- P-6m2 LiPd(10-10) on R-3m CsICl2(01-12): r2SCAN+rVV10 (remark: this method failed a lab check: work of separation) ideal work of separation (W_sep) 2.12 J m⁻²
- V2AlC(0001)/SiGe(110) interface: r2SCAN+rVV10 (remark: this method failed a lab check: work of separation) ideal work of separation (W_sep) 3.80 J m⁻²